First-principles data

[r2SCAN+rVV10] Rb3BS3 (space group No. 14): isochoric heat capacity (50 K) = 74.9 J/(mol K), isochoric heat capacity (100 K) = 113.4 J/(mol K), isochoric heat capacity (200 K) = 140.7 J/(mol K), isochoric heat capacity (298 K) = 153.3 J/(mol K), isochoric heat capacity (600 K) = 167.3 J/(mol K), isochoric heat capacity (1000 K) = 172.2 J/(mol K)